Calculated properties

| formula | symmetry | theory | result |
|---|---|---|---|
| Fe3Ge2 | P-6m2, hexagonal | PET-OMat-S (machine-learned potential) | cell volume (Z = 1) 68.41 Å³ |
| Bi3Se2S2 | C2/m | PBEsol | volume of the conventional unit cell 410.3 Å³; number of atoms in the cell 14; volume per atom 29.31 Å³ |
| ordered Cd0.375Zn0.625S0.75Se0.25 | P3m1, trigonal | Stillinger-Weber (force field) | unit cell volume 356.1 Å³; number of atoms in the cell 16 |
| Ba8Ti3SiS16 | Cm, monoclinic | r2SCAN | unit cell volume 1582 Å³; number of formula units Z 2 |
| ScNiCuSn | F-43m | r2SCAN | unit-cell volume 247.8 Å³; number of formula units Z 4 |
| VTaSe4 | P-6m2, hexagonal | PBE+D3(BJ) | unit cell volume (6 atoms) 122.3 Å³; volume per atom 20.39 Å³ |
| ordered Hg0.5Cd0.5S0.75Se0.25 | Pmm2, orthorhombic | HSE06 | unit-cell volume 213.1 Å³; number of atoms in the cell 8 |
| ScRu2Ga | Fm-3m | r2SCAN | conventional cell volume (Z = 4) 236.6 Å³ |
| KRb2Cu3AsP | R3m, rhombohedral | HSE06 | unit cell volume (hexagonal axes) 642.4 Å³; number of formula units Z 3 |
| CoNiSi2 | P21/m | HSE06 | cell volume 88.76 Å³; number of atoms in the cell 8; volume per atom 11.10 Å³ |
| ordered InTe0.25Se0.25S0.5 | P3m1, trigonal | PBE+D3(BJ) | cell volume 232.4 Å³; number of atoms in the cell 8 |
| Hg5S3Se2 | I-4m2, tetragonal | r2SCAN | volume of the conventional unit cell 550.7 Å³; number of formula units Z 2 |
| Ca3Au4Ga7 | Immm, orthorhombic | r2SCAN | cell volume (28 atoms) 546.0 Å³ |
| LuAu2In | Fm-3m, cubic | PET-OMat-S (machine-learned potential) | conventional cell volume 328.3 Å³; number of formula units Z 4 |
| Cs2NaSmF6 | Fm-3m, cubic | r2SCAN | cell volume 759.2 Å³; number of formula units Z 4 |
| K2V5O10 | P1, triclinic | PBE+U | unit-cell volume (Z = 1) 251.4 Å³; volume per atom 14.79 Å³ |
| RbKPtF6 | P312, trigonal | PBEsol | cell volume V (9 atoms) 182.8 Å³ |
| AuAg2Zn | I-4m2 | TM | unit cell volume (8 atoms) 128.8 Å³ |
| Y2PdSn6 | Cmmm, orthorhombic | r2SCAN | cell volume V (Z = 2) 450.0 Å³; volume per atom 25.00 Å³ |
| Y3LuB4 | Cm | PBEsol | unit cell volume (Z = 2) 277.5 Å³ |
| AcNiGa | P4/nmm, tetragonal | r2SCAN | unit cell volume 139.9 Å³; number of formula units Z 2; volume per atom 23.31 Å³ |
| DyNiSb | F-43m | PBE+U | unit cell volume 259.4 Å³; number of formula units Z 4; volume per atom 21.62 Å³ |
| HfMnCoRh | F-43m, cubic | r2SCAN | volume of the conventional unit cell (Z = 4) 237.6 Å³ |
| W8Al3C | P422, tetragonal | HSE06 | cell volume V 171.3 Å³; number of formula units Z 1 |
| Pt3Sn2Bi2 | P63/mmc, hexagonal | r2SCAN | volume of the unit cell (Z = 2) 342.7 Å³; volume per atom 24.48 Å³ |
| Sr2S3 | P-1, triclinic | r2SCAN | conventional cell volume (5 atoms) 131.3 Å³; volume per atom 26.25 Å³ |
| V4MoGe3 | I4/mcm | HSE06 | unit cell volume 440.6 Å³; number of atoms in the cell 32 |
| ordered Hf0.5Ti0.25Zr0.25O2 | Amm2, orthorhombic | PBEsol | conventional cell volume 256.0 Å³; number of atoms in the cell 24 |
| Cs2SeBr6 | Fm-3m | PBEsol | unit cell volume (Z = 4) 1220 Å³ |
| BiSb | P21/m | PBE | unit-cell volume (4 atoms) 138.9 Å³; volume per atom 34.73 Å³ |
| Pd5InSb | P4/mmm, tetragonal | optB86b-vdW | volume of the conventional unit cell 121.3 Å³; number of formula units Z 1 |
| Cr2MnP3 | Pm | PBE | unit cell volume (24 atoms) 292.6 Å³; volume per atom 12.19 Å³ |